## monoclinic SnRhS in P2₁/c, monoclinic, N_S center
r2SCAN with HSE06 band edges results
(+/0) CTL above the VBM: 0.02 eV
(+/0) CTL below the CBM: 0.54 eV
(0/-) CTL above the VBM: 0.14 eV
(0/-) CTL below the CBM: 0.42 eV

## θ-aluminium oxide, F_O-Hf_Al associate
DFT-HSE06 results
(2+/0) CTL above the VBM: 4.84 eV
(2+/0) CTL below the CBM: 1.73 eV
(0/-) CTL above the VBM: 5.34 eV
(0/-) CTL below the CBM: 1.23 eV
(-/2-) CTL above the VBM: 6.08 eV
(-/2-) CTL below the CBM: 0.49 eV

## tetragonal strontium lanthanum gallate in I4mm, tetragonal, La_Sr center
DFT-HSE06 results
remark: further charges may be stable
(+/0) CTL above the VBM: 4.77 eV
(+/0) CTL below the CBM: 0.01 eV

## zinc-blende indium(III) antimonide, Mg_In center
DFT-HSE06 results
(0/-) CTL above the VBM: 0.02 eV
(0/-) CTL below the CBM: 0.35 eV
expt.: InSb (F-43m): defect level above the valence band = 0.0099 eV (for Mg, acceptor)

## PbZrO4 in I41/a, Pb vacancy
r2SCAN with HSE06 band edges results
(+/0) CTL above the VBM: 1.77 eV
(+/0) CTL below the CBM: 1.20 eV
(0/-) CTL above the VBM: 1.85 eV
(0/-) CTL below the CBM: 1.12 eV

## rhombohedral BaSb₂B₂O₇ in R32, rhombohedral, Sn_Sb center
r2SCAN with HSE06 band edges results
(0/-) CTL above the VBM: 1.46 eV
(0/-) CTL below the CBM: 2.13 eV

## monoclinic CdCu₂GeTe₂S₂ in C2, monoclinic, In_Cd center
DD-RSH-CAM results
(+/0) CTL above the VBM: 1.35 eV
(+/0) CTL below the CBM: 0.00 eV

## orthorhombic zinc gallate in Imma, orthorhombic, Si_Ga center, site 4e at 0 0.25 0.63
DD-RSH-CAM results
(+/0) CTL above the VBM: 4.84 eV
(+/0) CTL below the CBM: 0.03 eV

## Ba2SrWO6 in R-3, Li on Sr's site
DFT-HSE06 results
(+/-) CTL above the VBM: 1.34 eV
(+/-) CTL below the CBM: 3.10 eV

## amorphous TiO2, interstitial Ti, mean over sites
DFT-HSE06 results
remark: this method failed its lab check; a learned potential made the glass; the carrier often lies away from the defect
(3+/2+) CTL above the VBM: 3.56 eV
(3+/2+) CTL below the CBM: 0.68 eV
(2+/+) CTL above the VBM: 3.28 eV
(2+/+) CTL below the CBM: 0.96 eV

## monoclinic Ga₂TeS₂ in Cc, monoclinic, Mg_Ga center, site 4a at 0.15 0.41 0.48
DD-RSH-CAM results
remark: further charges may be stable
(+/0) CTL above the VBM: 0.22 eV
(+/0) CTL below the CBM: 2.68 eV
(0/-) CTL above the VBM: 0.54 eV
(0/-) CTL below the CBM: 2.36 eV

## tetragonal TiMg₃SrN₄ in I4₁/a, tetragonal, Vac_Ti center
DFT-HSE06 results
(4+/3+) CTL above the VBM: 0.19 eV
(4+/3+) CTL below the CBM: 3.41 eV
(3+/2+) CTL above the VBM: 1.01 eV
(3+/2+) CTL below the CBM: 2.58 eV
(2+/+) CTL above the VBM: 1.92 eV
(2+/+) CTL below the CBM: 1.68 eV